When V10Mo (C2/m) is calculated with PBEsol+DMFT, the electronic specific-heat coefficient γ is 53.50 mJ/(mol K²).
When CoNiGa2 (P4/mmm, no. 123) is calculated with PBEsol+DMFT, the electronic specific-heat coefficient γ is 12.492 mJ/(mol K²).
We ran PBEsol+DMFT on Mo3As (Pm-3n, no. 223) and found that its electronic specific-heat coefficient γ is 5.700 mJ/(mol K²).
When HfV2C2 (Immm) is calculated with PBEsol+DMFT, the electronic specific-heat coefficient γ is 4.315 mJ/(mol K²).
When the (001) surface of CaNiSi2 (Cmcm) (5.8 Å film) is calculated with PBEsol+DMFT, the electronic specific-heat coefficient γ is 6.856 mJ/(mol K²).
We ran PBEsol+DMFT on TaWPd6 (Cmmm, no. 65) and found that its electronic specific-heat coefficient γ is 7.600 mJ/(mol K²).
We ran PBEsol+DMFT on Ru2PtNi (Pmmm, no. 47) and found that its electronic specific-heat coefficient γ is 17.236 mJ/(mol K²).
We ran PBEsol+DMFT on CrMoIr8 (P4/m, no. 83) and found that its electronic specific-heat coefficient γ is 32.97 mJ/(mol K²).
We ran PBEsol+DMFT on Ni2PtAl3 (P3m1, no. 156) (biaxial ε_∥ = -1%, (10-10) plane) and found that its electronic specific-heat coefficient γ is 8.418 mJ/(mol K²).
We ran PBEsol+DMFT on Ag2CuAlS4 (I-4) and found that its electronic specific-heat coefficient γ is 18.736 mJ/(mol K²).
We ran PBEsol+DMFT on the (100) face of Hf4Fe (I4/m, no. 87) (film thickness 11.5 Å) and found that its electronic specific-heat coefficient γ is 15.730 mJ/(mol K²).
We ran PBEsol+DMFT on KRuO3 (R-3, no. 148) (biaxial ε_∥ = +4.5%, (0001) plane) and found that its electronic specific-heat coefficient γ is 4.370 mJ/(mol K²).
When L12 VRh3 (biaxial ε_∥ = +2.4%, (111) plane) is calculated with PBEsol+DMFT, the electronic specific-heat coefficient γ is 7.060 mJ/(mol K²).
We ran PBEsol+DMFT on V4CN (C2/m, no. 12) and found that its electronic specific-heat coefficient γ is 9.990 mJ/(mol K²).
We ran PBEsol+DMFT on NbCr3C2N2 (C2/m, no. 12) and found that its electronic specific-heat coefficient γ is 6.584 mJ/(mol K²).
When FeB-type TiB is calculated with PBEsol+DMFT, the electronic specific-heat coefficient γ is 2.672 mJ/(mol K²). In experiments on it, the Sommerfeld coefficient is 2.96 mJ/(mol K²).
We ran PBEsol+DMFT on HfNb2In (P4/mmm, no. 123) and found that its electronic specific-heat coefficient γ is 11.312 mJ/(mol K²).
We ran PBEsol+DMFT on CrCo8 (I4/mmm) and found that its electronic specific-heat coefficient γ is 83.502 mJ/(mol K²).
When Ni2CrS4 (I-42m, no. 121) is calculated with PBEsol+DMFT, the electronic specific-heat coefficient γ is 17.584 mJ/(mol K²).
We ran PBEsol+DMFT on MgNbCo4Ga2 (P4/mmm, no. 123) and found that its electronic specific-heat coefficient γ is 32.296 mJ/(mol K²).
We ran PBEsol+DMFT on Ni3Al2Bi (P-6m2, no. 187) and found that its electronic specific-heat coefficient γ is 5.700 mJ/(mol K²).
When Fe2CoMn3Ni2 (R3m) is calculated with PBEsol+DMFT, the electronic specific-heat coefficient γ is 60.960 mJ/(mol K²).
When BaRuPF (P4/nmm, no. 129) (+2% strain applied along the [100] axis) is calculated with PBEsol+DMFT, the electronic specific-heat coefficient γ is 3.708 mJ/(mol K²).
When Fe3GaN (Cmcm, no. 63) (biaxial ε_∥ = +1%, (001) plane) is calculated with PBEsol+DMFT, the electronic specific-heat coefficient γ is 104.70 mJ/(mol K²).
When HfTiNbPd (Cmm2, no. 35) is calculated with PBEsol+DMFT, the electronic specific-heat coefficient γ is 9.696 mJ/(mol K²).
We ran PBEsol+DMFT on TiCu2Ni2 (I4/mmm) (on the lattice of TiCu2Al2) and found that its electronic specific-heat coefficient γ is 26.375 mJ/(mol K²).
We ran PBEsol+DMFT on NiZn2O4 (Imma) (-2.25% biaxial strain in the (010) plane) and found that its electronic specific-heat coefficient γ is 14.294 mJ/(mol K²).
We ran PBEsol+DMFT on SnNi4S4 (I-42m) and found that its electronic specific-heat coefficient γ is 26.505 mJ/(mol K²).
We ran PBEsol+DMFT on the (100) face of Ni3GeSe4 (I-42m, no. 121) (film thickness 8.1 Å) and found that its electronic specific-heat coefficient γ is 19.480 mJ/(mol K²).
When TiNb2V (F-43m, no. 216) is calculated with PBEsol+DMFT, the electronic specific-heat coefficient γ is 28.384 mJ/(mol K²).
When cubic TiC (+1% strain applied along the [110] axis) is calculated with PBEsol+DMFT, the electronic specific-heat coefficient γ is 0.694 mJ/(mol K²). In the lab, unstrained TiC (B1 (NaCl type), Fm-3m) shows a Sommerfeld coefficient of 0.51 mJ/(mol K²).
When MnFeAl (P4/nmm, no. 129) is calculated with PBEsol+DMFT, the electronic specific-heat coefficient γ is 26.715 mJ/(mol K²).